{"compound": "Y4In2O", "space_group": "I4/mmm", "method": "DFT-r2SCAN", "remark": "metallic, and in good metals electrons carry most of the heat", "Pugh ratio (K/G)": 1.61, "longitudinal wave speed cL [km s⁻¹]": 4.80, "transverse sound velocity [km s⁻¹]": 2.80, "average acoustic velocity [km s⁻¹]": 3.10, "θD [K]": 315, "minimum lattice thermal conductivity [W/m·K]": 0.67}
{"compound": "Cu15 Mo8 O32 Ti1", "space_group": "P1, #1", "method": "DFT-r2SCAN", "remark": "the magnetic order is undecided", "site magnetic moment (max.) [μB]": 0.37, "magnetisation μ0M [T]": 0.02, "FM stabilisation energy against the most favourable competing order [meV per magnetic atom]": 0.0}
{"compound": "Ca2 Ir2 Ni1", "space_group": "Immm, #71", "system": "(100) slab, 4.3 Å film", "method": "PET-OMat-S (machine-learned potential)", "specific surface energy [J m-2]": 1.15}
{"compound": "Cu1 Ni4 S8", "space_group": "F-43m, #216", "method": "r²SCAN + spin-orbit coupling", "μ_orb of Ni (spins ∥ a) [μB]": 0.006}
{"compound": "a-Hf15.8Ba13.4La10.3O60.5", "method": "r²SCAN+rVV10", "remark": "a learned potential made the glass", "dens. [g/cm^3]": 6.96}
{"compound": "monoclinic HfO2", "space_group": "P21/c", "system": "interstitial F next to interstitial H", "method": "DFT-HSE06", "remark": "F_i–H_i can rearrange into a lower defect", "(+/0) CTL above the VBM [eV]": 0.94, "(+/0) CTL below the CBM [eV]": 4.75, "(0/2-) CTL above the VBM [eV]": 4.44, "(0/2-) CTL below the CBM [eV]": 1.24}
{"compound": "scheelite-type strontium chromate(VI)", "system": "(213) slab, no spin", "method": "DFT-r2SCAN", "specific surface energy [J m-2]": 0.47}
{"compound": "Hf1 Sn4 Ti6", "space_group": "R-3m, #166", "system": "neutral Ti_Hf defect, 44-atom cell", "method": "r²SCAN+SOC", "N(E) within ~0.4 eV of EF [states/eV per atom]": 0.964}
{"compound": "ottemannite ditin trisulfide", "space_group": "Pnma, #62", "system": "neutral V_S defect, site 4c at 0.28 0.25 0.71, S-rich", "method": "r²SCAN+rVV10", "ΔEf without atomic relaxation [eV]": 2.57, "net magnetic moment change Δμ [μB]": 0.0}
{"compound": "cerussite (lead(II) carbonate)", "system": "H_i defect", "method": "DFT-HSE06", "(+/-) CTL above the VBM [eV]": 3.17, "(+/-) CTL below the CBM [eV]": 1.46}
{"compound": "BiSe2 (bismuth diselenide)", "space_group": "C2/m, #12", "method": "r²SCAN and r²SCAN+rVV10", "static relative permittivity": 53.7}
{"compound": "ordered RbZnAs0.5P0.5", "space_group": "P-6m2, #187", "system": "As_P defect, in the growth that favours it most", "method": "r²SCAN+rVV10 with HSE06 band edges", "energy of formation for net charge 0 with the electron chemical potential at the VBM [eV]": 0.01}
{"compound": "Cu1 Mg3 Zn2", "space_group": "Cmmm, #65", "system": "on the lattice of Mg3Au2Cu", "method": "PET-OMat-S (machine-learned potential)", "frequency of the lowest Γ-point optical mode (negative values denote imaginary frequencies) [cm^-1]": 26.74}
{"compound": "Cu3 Sc1 Se3", "space_group": "R-3, #148", "method": "r²SCAN+rVV10", "rigidity modulus [GPa]": 34, "Young's modulus [GPa]": 89}
{"compound": "B2 ScIr", "method": "DFT-r2SCAN", "shortest Sc–Ir bond length [Å]": 2.78}
{"compound": "Al1 Mn2 V1", "space_group": "P4/mmm, #123", "method": "DFT-r2SCAN", "shortest Mn–Al bond length [Å]": 2.62, "shortest Mn–V bond length [Å]": 2.62}
{"compound": "Ir1 S1 Si1", "space_group": "P2_1, #4", "method": "DFT-r2SCAN", "remark": "signs depend on the cell's orientation", "Pockels coefficient r22 [pm/V]": -2.91, "Pockels coefficient r61 [pm/V]": -0.47, "Pockels coefficient r12 [pm/V]": -0.27, "Pockels coefficient r43 [pm/V]": -0.12, "Pockels coefficient r63 [pm/V]": -0.12, "Pockels coefficient r32 [pm/V]": 0.10}
{"compound": "HfMnAuRh", "space_group": "F-43m", "method": "DFT-r2SCAN", "theoretical band gap Eg [eV]": 0.00}
{"compound": "Na2CrO4 (sodium chromate(VI))", "space_group": "Cmcm, #63", "system": "(010) slab, outermost layer half a layer of O, subsurface Na, from the bulk band edges", "method": "DFT-HSE06", "VBM depth below vacuum [eV]": 8.13}
{"compound": "Pt1 Rh5 W2", "space_group": "Amm2, #38", "method": "DFT-r2SCAN", "formation energy from the elements [eV atom⁻¹]": -0.28}
{"compound": "amorphous Al89Hf11 oxide", "method": "r²SCAN+rVV10", "remark": "a learned potential made the glass", "mass density ρm [g/cm^3]": 4.035, "Young's modulus [GPa]": 160.052, "average cation coordination number": 4.732, "average distance between bonded atoms [Å]": 1.850, "per-atom formation energy [eV atom⁻¹]": -3.286}
{"compound": "C6H6Se4", "space_group": "P2_1, #4", "system": "at 0.5 GPa", "method": "HSE06+D3", "cell volume per atom [A^3/atom]": 14.0}
{"compound": "Ag1 Bi1 Ge2 S6", "space_group": "C2/c, #15", "method": "DFT-r2SCAN", "occupied Ge 4s band center relative to the valence band maximum [eV]": -10.50, "per-atom electron population of the occupied Ge(4p) states": 2.2, "per-atom electron population of the occupied S(3p) states": 4.6, "occupied S 3p band center relative to the valence band maximum [eV]": -2.77}
{"compound": "Au1 Pt2 Te3", "space_group": "P-3m1, #164", "method": "DFT-r2SCAN", "ħω_p (intraband, unscreened) [eV]": 2.91, "lowest principal unscreened plasma frequency [eV]": 2.58, "lowest volume plasmon energy Ep [eV]": 16.57, "−Re(ε)/Im(ε) at a wavelength of 633 nm": 0.13, "solar energy absorption of an opaque layer [%]": 40, "luminous transmittance T_lum for a 10 nm thin film [%]": 16}